Simulation summary

r2SCAN predicts that Sr2CaO3 in P-3m1 (at 300 K) has a wavenumber below which modes carry 50% of the heat in a polycrystal with 100 nm grains of 103 cm-1 and a wavenumber below which modes carry 90% of the heat in a polycrystal with 100 nm grains of 256 cm-1.
r²SCAN+U gives orthorhombic MgMnSiO4 in Pnma, #62 (at 600 K) a wavenumber below which modes carry 50% of the heat in a polycrystal with 100 nm grains of 100 cm-1 and a wavenumber below which modes carry 90% of the heat in a polycrystal with 100 nm grains of 350 cm-1.
r2SCAN predicts that orthorhombic Zn2VN3 in Cmc21, #36 (at 300 K) has a wavenumber below which modes carry 50% of the heat in a polycrystal with 100 nm grains of 88 cm-1 and a wavenumber below which modes carry 90% of the heat in a polycrystal with 100 nm grains of 190 cm-1.
r²SCAN+U predicts that CoPdTeO6 in P-31c (at 300 K) has a wavenumber below which modes carry 50% of the heat in a polycrystal with 100 nm grains of 104 cm-1 and a wavenumber below which modes carry 90% of the heat in a polycrystal with 100 nm grains of 246 cm-1.
r2SCAN gives gamma-Y2Si2O7 in P21/c, #14 (at 600 K) a wavenumber below which modes carry 50% of the heat in a polycrystal with 100 nm grains of 85 cm-1 and a wavenumber below which modes carry 90% of the heat in a polycrystal with 100 nm grains of 409 cm-1.
r2SCAN predicts that monoclinic ordered CuGa0.5Al0.5SeS in C2, #5 (at 600 K) has a wavenumber below which modes carry 50% of the heat in a polycrystal with 100 nm grains of 43 cm-1 and a wavenumber below which modes carry 90% of the heat in a polycrystal with 100 nm grains of 81 cm-1.
r2SCAN predicts that monoclinic FeSbSe in P21/c, #14 (at 300 K) has a wavenumber below which modes carry 50% of the heat in a polycrystal with 100 nm grains of 88 cm-1 and a wavenumber below which modes carry 90% of the heat in a polycrystal with 100 nm grains of 172 cm-1.
r2SCAN predicts that triclinic Na2S2O8 in P-1, #2 (at 300 K) has a wavenumber below which modes carry 90% of the heat in a polycrystal with 100 nm grains of 548 cm-1.
r²SCAN+U gives monoclinic KMnF4 in P21/c, #14 (at 300 K) a wavenumber below which modes carry 50% of the heat in a polycrystal with 100 nm grains of 65 cm-1 and a wavenumber below which modes carry 90% of the heat in a polycrystal with 100 nm grains of 530 cm-1.
r²SCAN+rVV10 gives monoclinic ordered Mg0.5Cd0.5Te0.5Se0.5 in Cc, #9 (at 300 K) a wavenumber below which modes carry 50% of the heat in a polycrystal with 100 nm grains of 35 cm-1 and a wavenumber below which modes carry 90% of the heat in a polycrystal with 100 nm grains of 98 cm-1.
r2SCAN gives triclinic CuZrF6 in P-1, #2 (at 300 K) a wavenumber below which modes carry 50% of the heat in a polycrystal with 100 nm grains of 61 cm-1 and a wavenumber below which modes carry 90% of the heat in a polycrystal with 100 nm grains of 237 cm-1.
r²SCAN+rVV10 gives orthorhombic BaCaMgAsP in Cmc21, #36 (at 600 K) a wavenumber below which modes carry 50% of the heat in a polycrystal with 100 nm grains of 54 cm-1 and a wavenumber below which modes carry 90% of the heat in a polycrystal with 100 nm grains of 183 cm-1.
r2SCAN predicts that rhombohedral Cr2S3 in R-3, #148 (at 300 K) has a wavenumber below which modes carry 50% of the heat in a polycrystal with 100 nm grains of 96 cm-1 and a wavenumber below which modes carry 90% of the heat in a polycrystal with 100 nm grains of 187 cm-1.
r²SCAN+rVV10 predicts that rhombohedral K3Bi3HfSe8 in R-3m, #166 (at 300 K) has a wavenumber below which modes carry 50% of the heat in a polycrystal with 100 nm grains of 42 cm-1 and a wavenumber below which modes carry 90% of the heat in a polycrystal with 100 nm grains of 121 cm-1.
r2SCAN gives monoclinic K2Zn3O4 in C2/c, #15 (at 300 K) a wavenumber below which modes carry 50% of the heat in a polycrystal with 100 nm grains of 65 cm-1 and a wavenumber below which modes carry 90% of the heat in a polycrystal with 100 nm grains of 199 cm-1.
r2SCAN gives tetragonal BaPr2ZnS5 in I4/mcm, #140 (at 300 K) a wavenumber below which modes carry 50% of the heat in a polycrystal with 100 nm grains of 48 cm-1 and a wavenumber below which modes carry 90% of the heat in a polycrystal with 100 nm grains of 150 cm-1.